First-principles data

When C<sub>14</sub>H<sub>18</sub>Ag<sub>2</sub>Br<sub>4</sub>N<sub>2</sub> in #14 is calculated with r²SCAN+rVV10, the K<sub>0</sub> is 13 GPa.
We ran optB86b-vdW, Reuss's bound, as under hydrostatic pressure on rhombohedral Sb<sub>2</sub>Te<sub>3</sub> in #166 and found that its K<sub>0</sub> is 34 GPa. Experiment gives it a bulk modulus of 44.8 GPa (single crystal).